Task: estimate the r²SCAN result for tetragonal ScNi₄Zn₈ (space group I4/mmm).
Answer: highest Γ-point phonon frequency without LO–TO splitting 307 cm^-1, lowest optic-mode frequency ω_opt,min 63 cm^-1 and Sc vibrational wavenumber (in phase with its own images) 163.9 cm^-1